Calculated properties

Within DFT (r2SCAN), Fe2NbTaB2 (space group Amm2) is found to have a C44 of 120 GPa, a C55 of 127 GPa and a C66 of 220 GPa.